Computed values

TiZr2S6 in C2/m by rVV10 -> unit cell volume (18 atoms) 395.5 Å³
U2CrBa3O9 in Cm by r2SCAN+U -> conventional cell volume (Z = 2) 464.4 Å³
B2 ScRu in Pm-3m by PBE -> unit cell volume (Z = 1) 33.07 Å³
PtTiZr in P4/nmm by MS1 -> conventional cell volume (6 atoms) 107.3 Å³